DFT results

CeTl2NaI6 (R3, rhombohedral) | r²SCAN+U | V/N: 45.4 Å³ per atom
C16H32In2N4 (P-1, triclinic) | r²SCAN+rVV10 | nearest-neighbour H–C distance: 1.08 Å | nearest-neighbour N–C distance: 1.36 Å | nearest-neighbour H–In distance: 1.74 Å